Computed values

Q: What does DFT-LDA give for chalcopyrite CdSiAs$_{2}$?
A: The cell volume is 368.5 Å³ and the number of formula units Z is 4.

Q: What does r2SCAN meta-GGA give for BaTiTeO6 (P-31c)?
A: The cell volume is 272.0 Å³, the number of formula units Z is 2 and the volume per atom is 15.11 Å³.

Task: estimate the HSE06 hybrid DFT result for monoclinic ZnAs (P2$_{1}$/c).
Answer: cell volume 166.2 Å³ and number of atoms in the cell 8

Task: estimate the r2SCAN meta-GGA result for hexagonal HfPt$_{6}$Ge$_{6}$ (P6/mmm).
Answer: cell volume 217.5 Å³ and number of atoms in the cell 13

Task: estimate the HSEsol result for cubic UN (Fm$\bar{3}$m).
Answer: cell volume 116.2 Å³ and number of atoms in the cell 8

Task: estimate the r2SCAN meta-GGA result for Ca8Mn15CoP16 (P1).
Answer: cell volume (40 atoms) 771.6 Å³

Task: estimate the N12 result for CaTiF5 (C2/c).
Answer: cell volume (Z = 4) 409.4 Å³

Q: What does DFT-LDA give for TiMnRhSn (F-43m)?
A: The cell volume (16 atoms) is 225.6 Å³ and the volume per atom is 14.10 Å³.

Q: What does r2SCAN meta-GGA give for SrCa(O2)2 (C2/m)?
A: The cell volume (12 atoms) is 162.8 Å³.

Task: estimate the DFT (PBEsol) result for tetragonal TiNiCo$_{5}$ (P4/mmm).
Answer: cell volume 82.70 Å³ and number of atoms in the cell 7

Q: What does HSE06+D3 give for ZrSeHI (Cm)?
A: The cell volume is 165.4 Å³, the number of formula units Z is 2 and the volume per atom is 20.68 Å³.

Q: What does vdW-DF2 give for monoclinic ScAlO$_{3}$ (Cm)?
A: The cell volume (20 atoms) is 228.0 Å³.

Q: What does r²SCAN+rVV10 give for orthorhombic Y$_{2}$CoS$_{5}$ (Pnnm)?
A: The cell volume (Z = 4) is 593.9 Å³.

Q: What does rigid-ion Morse (force field) give for melilite-type Sr$_{2}$MgGe$_{2}$O$_{7}$?
A: The cell volume (24 atoms) is 376.9 Å³.

Task: estimate the DFT (PBEsol) result for La4SnAsTe2 (P2/m).
Answer: cell volume 256.9 Å³ and number of atoms in the cell 8

Task: estimate the r2SCAN meta-GGA result for orthorhombic GaAl$_{4}$Sb$_{5}$O$_{20}$ (Cmmm).
Answer: cell volume 618.6 Å³, number of formula units Z 2 and volume per atom 10.31 Å³